DFT results

Task: estimate the r2SCAN result for Zn2Ir2CoFeTa2 [P-4m2].
Answer: mean Bader charge on tantalum atoms 1.39 e, mean Bader charge on iron atoms -0.02 e, mean Bader charge on cobalt atoms -0.17 e, mean Bader charge on iridium atoms -1.59 e and mean Bader charge on zinc atoms 0.29 e